Computed values

1. Ti8Ni (I4/mmm, tetragonal), 12 GPa: PET-OMAD-S (machine-learned potential) volume 14 Å³/atom